Simulation summary

DFT (r2SCAN) predicts that Ta3Mo5 [Imm2, #44] (pressurized to 4 GPa) has an a-axis lattice constant of 3.184 Å, a cell length b of 4.494 Å, a c lattice constant of 18.04 Å, a ρ of 13.15 g/cc, an average distance from each atom to its closest neighbor of 2.721 Å and a minimum first-shell coordination distance d_min of Ta of 2.707 Å.
DFT (PBEsol) predicts that V2Al3 [C2/m, #12] (uniaxial strain ∥ [001]: +2%) has a lowest ω_opt(Γ) (< 0 if imaginary) of 186.0 cm-1.